DFT results

cubic ScMnBe4 in F-43m, no. 216 by DFT-r2SCAN -> mass density 3.45 g/cm3, decomposition energy (negative if stable) 32 meV atom⁻¹, cohesive energy Ec 3.91 eV/atom, electronic density of states at the Fermi level N(EF) 0.60 per eV per atom
MoBe4C3 in R-3m by DFT-r2SCAN -> mass density 4.57 g/cm3, decomposition energy (negative if stable) 89 meV atom⁻¹, cohesive energy Ec 5.63 eV/atom, electronic density of states at the Fermi level N(EF) 0.10 per eV per atom
tetragonal NaAuF4 in I4_1/a, no. 88 by DFT-r2SCAN -> mass density 5.78 g/cm3, decomposition energy (negative if stable) 67 meV atom⁻¹, cohesive energy Ec 3.18 eV/atom [experimental value: NaAuF4 (KBrF4 type, I4/mcm): density 5.88 g/cm³ (powder, X-ray density)]
orthorhombic Sb2O3 in Ama2, no. 40 by r²SCAN+rVV10 -> mass density 5.33 g/cm3, decomposition energy (negative if stable) 34 meV atom⁻¹, cohesive energy Ec 4.24 eV/atom [experimental value: Sb2O3 (phase not stated): cohesive energy 4.14 eV per atom (heats of formation); Sb2O3 (valentinite, Pccn): density 5.76 g/cm³]
half-Heusler TiRhSb by r²SCAN+rVV10 -> mass density 8.03 g/cm3, decomposition energy (negative if stable) -268 meV atom⁻¹, cohesive energy Ec 5.45 eV/atom
monoclinic CoAs2O4 in P2_1, no. 4 by r²SCAN+U -> mass density 4.37 g/cm3, decomposition energy (negative if stable) 7 meV atom⁻¹
cubic ThPb in Fm-3m, no. 225 by DFT-r2SCAN -> mass density 10.71 g/cm3, decomposition energy (negative if stable) -2 meV atom⁻¹, cohesive energy Ec 4.86 eV/atom, electronic density of states at the Fermi level N(EF) 0.24 per eV per atom [experimental value: ThPb (tetragonal, related to α-ThSi2, I41/amd): density 12.51 g/cm³ (X-ray density, X-ray powder diffraction)]
cubic NiGa2 in Fm-3m, no. 225 by DFT-r2SCAN -> mass density 7.39 g/cm3, cohesive energy Ec 3.76 eV/atom, electronic density of states at the Fermi level N(EF) 0.39 per eV per atom